Computed values

L12 Ni3Ge, at 300 kelvin | DFT (r2SCAN) | cutoff frequency for 50% of the phonon heat transport 134 cm^-1 | cutoff frequency for 90% of the phonon heat transport 215 cm^-1
Bi2In4S9 [P-3c1], at 300 K | DFT (r2SCAN) | cutoff frequency for 50% of the phonon heat transport 29 cm^-1 | cutoff frequency for 90% of the phonon heat transport 91 cm^-1
Mg2Ge2As3P [C2], at 300 kelvin | DFT (r2SCAN) | cutoff frequency for 50% of the phonon heat transport 44 cm^-1 | cutoff frequency for 90% of the phonon heat transport 107 cm^-1
Sr3TbRhO6 [R-3c], at 300 kelvin | DFT (r2SCAN) | cutoff frequency for 50% of the phonon heat transport 66 cm^-1 | cutoff frequency for 90% of the phonon heat transport 163 cm^-1
LaCuTeS [P21/c], at 600 kelvin | DFT (r2SCAN) | cutoff frequency for 50% of the phonon heat transport 35 cm^-1 | cutoff frequency for 90% of the phonon heat transport 98 cm^-1
CrSBr [Pmmn], at 600 K | r²SCAN+rVV10 | cutoff frequency for 50% of the phonon heat transport 85 cm^-1 | cutoff frequency for 90% of the phonon heat transport 205 cm^-1
inverse spinel magnesium orthostannate [Imma], at 300 kelvin | DFT (r2SCAN) | cutoff frequency for 50% of the phonon heat transport 75 cm^-1 | cutoff frequency for 90% of the phonon heat transport 215 cm^-1
SrPtRuO6 [P312], at 600 kelvin | DFT (r2SCAN) | cutoff frequency for 50% of the phonon heat transport 62 cm^-1 | cutoff frequency for 90% of the phonon heat transport 159 cm^-1
CaBiRuO6 [P-31c], at 300 kelvin | DFT (r2SCAN) | cutoff frequency for 50% of the phonon heat transport 54 cm^-1 | cutoff frequency for 90% of the phonon heat transport 141 cm^-1
Ga3AlO6 [P-1], at 300 kelvin | DFT (r2SCAN) | cutoff frequency for 50% of the phonon heat transport 74 cm^-1 | cutoff frequency for 90% of the phonon heat transport 175 cm^-1
Ta2Ni3S8 [Pbam], at 600 kelvin | DFT (r2SCAN) | cutoff frequency for 50% of the phonon heat transport 57 cm^-1 | cutoff frequency for 90% of the phonon heat transport 149 cm^-1
dichromium pentoxide [Pmmn], at 600 kelvin | r²SCAN+U+rVV10 | cutoff frequency for 50% of the phonon heat transport 80 cm^-1 | cutoff frequency for 90% of the phonon heat transport 558 cm^-1
Ag3VSe3S [R3m], at 300 K | r²SCAN+rVV10 | cutoff frequency for 50% of the phonon heat transport 17 cm^-1 | cutoff frequency for 90% of the phonon heat transport 49 cm^-1
hexagonal iron monogermanide, at 600 kelvin | DFT (r2SCAN) | cutoff frequency for 50% of the phonon heat transport 94 cm^-1 | cutoff frequency for 90% of the phonon heat transport 224 cm^-1
manganese(IV) oxide [Fd-3m], at 600 kelvin | r²SCAN+U | cutoff frequency for 50% of the phonon heat transport 100 cm^-1 | cutoff frequency for 90% of the phonon heat transport 274 cm^-1
La2OTe2 [Ibam], at 300 K | r²SCAN+rVV10 | cutoff frequency for 50% of the phonon heat transport 42 cm^-1 | cutoff frequency for 90% of the phonon heat transport 113 cm^-1